Formula & Space group & Method & Result \\
\hline
D022 NbPd3 & I4/mmm & DFT-PBEsol & conventional cell volume (Z = 2) 119.6 Å³; volume per atom 14.95 Å³ \\
HgInSbSe & No. 160 & DFT-PBEsol & conventional cell volume (hexagonal axes, 12 atoms) 383.6 Å³ \\